1. monoclinic Ca1 Te6 Y5 [C2/m, #12]: r2SCAN+rVV10 stiffness coefficient c44 52.7 GPa, stiffness coefficient c55 53.3 GPa, stiffness coefficient c66 32.7 GPa, stiffness coefficient c15 -28.1 GPa, stiffness coefficient c25 28.7 GPa, stiffness coefficient c35 -0.4 GPa
2. tetragonal Al1 Ca3 Mg2 [P4/mmm, #123]: DFT (PBEsol) calculated VBM–CBM gap 0.00 eV
3. tetragonal Ir4 Nb3 Zn1 (110) [P4/mmm, #123], 4.0 Å slab: r2SCAN meta-GGA work function φ 4.42 eV
4. monoclinic nickel ultraphosphate (NiP₄O₁₁) [P2₁/c, #14]: r2SCAN+U shifted to the HSE06 gap refractive index extrapolated to infinite wavelength 1.58, optical dielectric constant 2.50, index of refraction at 589 nm 1.59, Δn(λ → ∞) 0.013, refractive-index anisotropy at 589 nm 0.013, Abbe value 75
5. orthorhombic As2 Co7 O12 [Imma, #74], T = 300 K: r2SCAN+U frequency at which the normalised accumulated lattice thermal conductivity for 100 nm crystallites reaches 50% 80 cm^-1, frequency at which the normalised accumulated lattice thermal conductivity for 100 nm crystallites reaches 90% 164 cm^-1
6. hexagonal LiPd(101̄0)/rhombohedral NaHF₂(011̄2) interface: r2SCAN+rVV10 with HSE06 band edges (remark: this method failed a lab check: a barrier's change between two metals on one substrate) n-type SBH 3.11 eV, p-type SBH 6.30 eV
7. SrAgF4 [C2/m]: r2SCAN meta-GGA G-modulus 25.6 GPa, Young modulus 65.9 GPa, transverse contraction ratio 0.28, theoretical density 4.85 g/cm³, hydrostatic bulk modulus 49.3 GPa, universal anisotropy index (5G_V/GR + KV/KR − 6) 0.48
8. BaVO3 [P63/mmc]: r2SCAN meta-GGA formation energy from the elements -2.96 eV/atom
9. HfZrO4 [Pc], W on Hf's site next to a vacancy of Hf, an ordered alloy: PBE0 (remark: W_Hf–v_Hf(-5) may not be converged; W_Hf–v_Hf can rearrange into a lower defect; v_Hf can rearrange into a lower defect; a level of W_Hf–v_Hf may be missing) pair binding energy (W_Hf¹⁻ + Vac_Hf⁴⁻ -> (W_Hf-Vac_Hf)⁵⁻, positive means attraction) -0.35 eV
10. monoclinic C2 Cl10 Sc7 [C2/m, #12]: r2SCAN meta-GGA density of states at the Fermi level 0.23 per eV per atom
11. CaAs2O6 [P63/mcm]: r2SCAN meta-GGA calculated VBM–CBM gap 4.43 eV
12. hexagonal As1 C1 V2 (0001) [P6₃/mmc, #194], a half-occupied layer of As termination above V: r2SCAN meta-GGA γ_surf 1.52 J/m2
13. triclinic tin(II) sulfate (SnSO₄) [P1̄, #2]: HSE06 hybrid DFT optical dielectric constant 3.45, refractive index (RI) 1.86, birefringence Δn 0.082, optical reflectivity at photon energies below Eg 0.090, electronic polarizability 9.03 Å³ per formula unit
14. trigonal Cr1 O6 Po1 Y1 [P3̄1c, #163]: r2SCAN meta-GGA electron mass m* in the basal (ab) plane 8.2 m0, electron effective mass along the c axis 5.5 m0
15. tetragonal actinium oxide iodide (AcOI) [P4/nmm, #129]: r2SCAN+rVV10 shifted to the HSE06 gap real part of the refractive index at 589 nm with the electric field perpendicular to c 2.16, nc(589 nm) 2.10
16. monoclinic Au2 In4 Y3 [C2/m, #12]: r2SCAN meta-GGA stiffness coefficient c11 115 GPa, stiffness coefficient c12 76.0 GPa, stiffness coefficient c13 33.4 GPa, stiffness coefficient c22 141 GPa, stiffness coefficient c23 59.1 GPa, stiffness coefficient c33 119 GPa
17. monoclinic Ba1 Hf2 O5 [C2/m, #12]: r2SCAN meta-GGA formation energy from the elements -3.62 eV/atom
18. Cs3Ti2Cl9 [P63/mmc]: r2SCAN+U+rVV10 Curie-Weiss temperature θCW -136 K
19. monoclinic Ba1 Ca1 O4 Ti1 [P2₁/m, #11]: r2SCAN shifted to the HSE06 gap refractive index extrapolated to infinite wavelength 1.85, optical dielectric constant 3.42, index of refraction at 589 nm 1.88, Δn(λ → ∞) 0.078, refractive-index anisotropy at 589 nm 0.084, Abbe value 37
20. Pb4Po3I2 [C2/m]: r2SCAN+rVV10 energy above the convex hull 21 meV/atom, E_coh per atom 2.96 eV/atom, theoretical density 8.09 g/cm³, spin-orbit-corrected formation energy per atom -0.337 eV/atom
21. monoclinic Co2 Nd5 O12 [C2/m, #12]: r2SCAN meta-GGA spectral width of the hyperbolic region 0.00 eV, CIELAB chroma 5, L* 52, a* value -1, b* -5, solar absorptance αs (flat surface) 79 %
22. cubic BAs(111)B on monoclinic ScAl₃N₄(010) [wurtzite (11-20)]: r2SCAN+rVV10 interfacial work of separation 1.83 J/m2, closest atomic contact across the interface 1.31 Å, interface dipole Δ 2.04 eV
23. cubic As4 Si3 [P4̄3m, #215], temperature: 600, carriers: holes, doping: 19: AMSET, without screening, in r2SCAN with spin-orbit coupling p-type carrier mobility at 600 K computed with AMSET 117 cm2/V·s, S (AMSET, p = 10¹⁹ cm⁻³, T = 600 K) 509 μV K⁻¹, p-type PF_max (AMSET, 600 K) 125.6 μW/(cm K²)
24. AgInTe2 [Amm2]: HSE06 hybrid DFT (remark: doubtful: it includes the strain energy of another functional's geometry) formation energy from the elements -0.34 eV/atom [measured: AgInTe2 (I-42d): formation enthalpy = -123 kJ/mol]
25. CuV6O15 [P-1]: r2SCAN+U cell volume per atom 11.9 A^3/atom
26. trigonal disodium hexafluoroiridate (Na₂IrF₆) [P3̄1m, #162], (0001) plane strained biaxially by +0.5%: HSE06 hybrid DFT cell volume per atom 13.6 A^3/atom
27. orthorhombic chromium dichloride (CrCl₂) [Pnnm, #58]: PBE0 calculated VBM–CBM gap 4.70 eV
28. hexagonal Al3 Cr1 Si2 Y3 [P6̄2m, #189]: r2SCAN + SOC magnetic anisotropy energy density 0.051 MJ/m³, magneto-crystalline anisotropy energy E_MCA 0.057 meV per magnetic atom
29. orthorhombic Ag1 Al3 La1 [Cmcm, #63]: r2SCAN meta-GGA plasma frequency ωp 4.30 eV, root mean square (RMS) electron velocity on the Fermi surface 6.59 ×10⁵ m/s, ρ0λ product 18.6 ×10⁻¹⁶ Ω m², lowest Drude plasma frequency 3.91 eV, maximum Drude plasma frequency 4.54 eV, resistivity–mean free path product along the best axis 16.9 ×10⁻¹⁶ Ω m²
30. NiCd2Zn3O6 [R3]: r2SCAN meta-GGA electronic density of states near the Fermi level (within about 0.4 eV) 0.086 states/eV per atom, spin polarisation of the electronic states near the Fermi level -86.97 %, maximum local spin moment 1.613 Bohr magnetons
31. 10H-carborundum [P3m1, #156], N substituting for C (N_C), Wyckoff position 1a at (0, 0, 0.68), chemical potentials most favourable to the defect: r2SCAN with HSE06 band edges formation energy with the Fermi level at midgap 0.18 eV
32. rhombohedral Ag1 Pt1 [R3̄m, #166], at 5 GPa: DFT (PBEsol) cell volume per atom 15.2 A^3/atom